Simulation summary

Crystal	Space group	Functional	Plasma energy [eV]	Root mean square Fermi speed [×10⁶ m/s]	States of both spins at Fermi level [per eV per atom]	Electron phonon coupling lambda	Transport electron phonon coupling	Phonon energy below which half of the transport coupling lies [meV]
CaZn2	P63/mmc	r2SCAN	4.7	0.64	0.40	0.42	0.43	13
CuNiSc	Cmcm	r2SCAN	4.3	0.39	0.69	0.33	0.34	17
Sc4Bi3Se	Cmmm	PBEsol + SOC	3.3	0.50	0.41	0.30	0.35	17